Simulation summary

Task: estimate the HSE06 + SOC result for free carriers (electrons) in rubidium oxalate (Rb₂C₂O₄) (Pbam).
Answer: peak relaxation-time-normalized power factor at 300 K 4.7 ×10¹⁰ W/(m K² s), peak relaxation-time-normalized power factor at 600 K 12 ×10¹⁰ W/(m K² s) and peak relaxation-time-normalized power factor at 900 K 18 ×10¹⁰ W/(m K² s)

Q: What does HSE06 + SOC give for free carriers (electrons) in barium ditelluride (BaTe₂) (I4/mcm)?
A: The peak relaxation-time-normalized power factor at 300 K is 27 ×10¹⁰ W/(m K² s), the peak relaxation-time-normalized power factor at 600 K is 75 ×10¹⁰ W/(m K² s) and the peak relaxation-time-normalized power factor at 900 K is 110 ×10¹⁰ W/(m K² s).

Q: What does HSE06 + SOC give for holes in Zr3WN6 (Cmc21)?
A: The peak relaxation-time-normalized power factor at 300 K is 13 ×10¹⁰ W/(m K² s), the peak relaxation-time-normalized power factor at 600 K is 23 ×10¹⁰ W/(m K² s) and the peak relaxation-time-normalized power factor at 900 K is 32 ×10¹⁰ W/(m K² s).

Task: estimate the r2SCAN + SOC result for free carriers (electrons) in lutetium titanate (Lu₂Ti₂O₇) (C2/m) (remark: The electrons are so heavy that they may hop rather than move in bands, which the calculation assumes).
Answer: peak relaxation-time-normalized power factor at 300 K 11 ×10¹⁰ W/(m K² s), peak relaxation-time-normalized power factor at 600 K 11 ×10¹⁰ W/(m K² s) and peak relaxation-time-normalized power factor at 900 K 9.8 ×10¹⁰ W/(m K² s)

Task: estimate the HSE06 + SOC result for free carriers (electrons) in calcium selenate (CaSeO₄) (Cmce).
Answer: peak relaxation-time-normalized power factor at 300 K 3.0 ×10¹⁰ W/(m K² s), peak relaxation-time-normalized power factor at 600 K 8.3 ×10¹⁰ W/(m K² s) and peak relaxation-time-normalized power factor at 900 K 15 ×10¹⁰ W/(m K² s)

Q: What does HSE06 + SOC give for p-type conduction in MoBi₆O₁₂ (R3̄)?
A: The highest power factor normalised by the relaxation time at 300 K with a Seebeck coefficient of magnitude no less than 100 microvolts per K is 9.5 ×10¹⁰ W/(m K² s).

Q: What does HSE06 + SOC give for free carriers (electrons) in MgCa₂O₃ (Immm)?
A: The highest power factor normalised by the relaxation time at 300 K with a Seebeck coefficient of magnitude no less than 100 microvolts per K is 8.2 ×10¹⁰ W/(m K² s).

Q: What does r2SCAN + SOC give for free carriers (electrons) in Ag₃NSeO₃ (R3c) (remark: The undoped crystal's own electrons and holes change the coefficient by 10 μV/K or more up to 10¹⁸ per cm³ at 900 K, and the second set's often at heavier doping and lower temperature too. Those values hang on the gap, and on giving electrons and holes the same relaxation time. r2SCAN usually makes a gap too narrow. HSE06 gives these bands a gap of 1.84 eV)?
A: The peak relaxation-time-normalized power factor at 300 K is 2.9 ×10¹⁰ W/(m K² s), the peak relaxation-time-normalized power factor at 600 K is 7.9 ×10¹⁰ W/(m K² s) and the peak relaxation-time-normalized power factor at 900 K is 14 ×10¹⁰ W/(m K² s).

Task: estimate the r2SCAN + SOC result for free carriers (electrons) in Sn₂RuNiNb₂ (I4̄2d) (remark: The undoped crystal's own electrons and holes change the coefficient by 10 μV/K or more up to 10¹⁹ per cm³ at 600 K and up to 10²⁰ at 900 K, and the second set's often at heavier doping and lower temperature too. Those values hang on the gap, and on giving electrons and holes the same relaxation time. HSE06 gives these bands a gap of 0.58 eV).
Answer: peak relaxation-time-normalized power factor at 300 K 7.4 ×10¹⁰ W/(m K² s), peak relaxation-time-normalized power factor at 600 K 21 ×10¹⁰ W/(m K² s) and peak relaxation-time-normalized power factor at 900 K 39 ×10¹⁰ W/(m K² s)

Q: What does r2SCAN + SOC give for p-type conduction in PdCaSeO₆ (P312)?
A: The peak relaxation-time-normalized power factor at 300 K is 12 ×10¹⁰ W/(m K² s), the peak relaxation-time-normalized power factor at 600 K is 20 ×10¹⁰ W/(m K² s) and the peak relaxation-time-normalized power factor at 900 K is 22 ×10¹⁰ W/(m K² s).

Q: What does HSE06 + SOC give for p-type conduction in Zn₂HgS₃ (Fdd2)?
A: The peak relaxation-time-normalized power factor at 300 K is 14 ×10¹⁰ W/(m K² s), the peak relaxation-time-normalized power factor at 600 K is 35 ×10¹⁰ W/(m K² s) and the peak relaxation-time-normalized power factor at 900 K is 55 ×10¹⁰ W/(m K² s).

Q: What does r2SCAN + SOC give for p-type conduction in CuBiP₂Se₆ (R3̄) (remark: The undoped crystal's own electrons and holes change the coefficient by 10 μV/K or more up to 10¹⁸ per cm³ at 900 K, and the second set's often at heavier doping and lower temperature too. Those values hang on the gap, and on giving electrons and holes the same relaxation time. r2SCAN usually makes a gap too narrow)?
A: The peak relaxation-time-normalized power factor at 300 K is 13 ×10¹⁰ W/(m K² s), the peak relaxation-time-normalized power factor at 600 K is 18 ×10¹⁰ W/(m K² s) and the peak relaxation-time-normalized power factor at 900 K is 21 ×10¹⁰ W/(m K² s).

Task: estimate the HSE06 + SOC result for free carriers (electrons) in SrP₃ (C2/m).
Answer: highest power factor normalised by the relaxation time at 300 K with a Seebeck coefficient of magnitude no less than 100 microvolts per K 1.8 ×10¹⁰ W/(m K² s) and highest power factor normalised by the relaxation time at 600 K with a Seebeck coefficient of magnitude no less than 100 microvolts per K 6.3 ×10¹⁰ W/(m K² s)

Task: estimate the r2SCAN + SOC result for free carriers (electrons) in In₂Te₂Se (Cc).
Answer: peak relaxation-time-normalized power factor at 300 K 11 ×10¹⁰ W/(m K² s), peak relaxation-time-normalized power factor at 600 K 35 ×10¹⁰ W/(m K² s) and peak relaxation-time-normalized power factor at 900 K 57 ×10¹⁰ W/(m K² s)

Q: What does r2SCAN + SOC give for electrons in MgGaAlS4 (I-4)?
A: The highest power factor normalised by the relaxation time at 300 K with a Seebeck coefficient of magnitude no less than 100 microvolts per K is 2.4 ×10¹⁰ W/(m K² s).

Q: What does r2SCAN + SOC give for electrons in Cs3SiF7 (P4/mbm)?
A: The peak relaxation-time-normalized power factor at 300 K is 2.8 ×10¹⁰ W/(m K² s), the peak relaxation-time-normalized power factor at 600 K is 7.6 ×10¹⁰ W/(m K² s) and the peak relaxation-time-normalized power factor at 900 K is 13 ×10¹⁰ W/(m K² s).

Q: What does HSE06 + SOC give for free carriers (electrons) in chalcopyrite magnesium germanium phosphide?
A: The peak relaxation-time-normalized power factor at 300 K is 10 ×10¹⁰ W/(m K² s), the peak relaxation-time-normalized power factor at 600 K is 36 ×10¹⁰ W/(m K² s) and the peak relaxation-time-normalized power factor at 900 K is 71 ×10¹⁰ W/(m K² s).

Q: What does HSE06 + SOC give for free carriers (electrons) in Rh₂CaO₄ (Fd3̄m)?
A: The peak relaxation-time-normalized power factor at 300 K is 23 ×10¹⁰ W/(m K² s), the peak relaxation-time-normalized power factor at 600 K is 54 ×10¹⁰ W/(m K² s) and the peak relaxation-time-normalized power factor at 900 K is 75 ×10¹⁰ W/(m K² s).

Task: estimate the HSE06 + SOC result for holes in Sr2NbN3 (C2/c).
Answer: peak relaxation-time-normalized power factor at 300 K 11 ×10¹⁰ W/(m K² s) and peak relaxation-time-normalized power factor at 600 K 19 ×10¹⁰ W/(m K² s)

Q: What does r2SCAN + SOC give for p-type conduction in YRbCs₂F₆ (Fm3̄m)?
A: The peak relaxation-time-normalized power factor at 300 K is 28 ×10¹⁰ W/(m K² s), the peak relaxation-time-normalized power factor at 600 K is 28 ×10¹⁰ W/(m K² s) and the peak relaxation-time-normalized power factor at 900 K is 25 ×10¹⁰ W/(m K² s).

Task: estimate the r2SCAN + SOC result for electrons in Y3ScO6 (Cmc21).
Answer: peak relaxation-time-normalized power factor at 300 K 8.3 ×10¹⁰ W/(m K² s), peak relaxation-time-normalized power factor at 600 K 13 ×10¹⁰ W/(m K² s) and peak relaxation-time-normalized power factor at 900 K 16 ×10¹⁰ W/(m K² s)

Task: estimate the HSE06 + SOC result for p-type conduction in wurtzite aluminum antimonide (P6₃mc).
Answer: highest power factor normalised by the relaxation time at 300 K with a Seebeck coefficient of magnitude no less than 100 microvolts per K 3.1 ×10¹⁰ W/(m K² s)

Task: estimate the HSE06 + SOC result for p-type conduction in Ag₃PF₈ (C222) (remark: The holes are so heavy that they may hop rather than move in bands, which the calculation assumes).
Answer: peak relaxation-time-normalized power factor at 300 K 9.1 ×10¹⁰ W/(m K² s), peak relaxation-time-normalized power factor at 600 K 11 ×10¹⁰ W/(m K² s) and peak relaxation-time-normalized power factor at 900 K 10 ×10¹⁰ W/(m K² s)

Task: estimate the HSE06 + SOC result for p-type conduction in high-pressure orthorhombic iron tetraphosphide.
Answer: peak relaxation-time-normalized power factor at 300 K 12 ×10¹⁰ W/(m K² s), peak relaxation-time-normalized power factor at 600 K 33 ×10¹⁰ W/(m K² s) and peak relaxation-time-normalized power factor at 900 K 52 ×10¹⁰ W/(m K² s)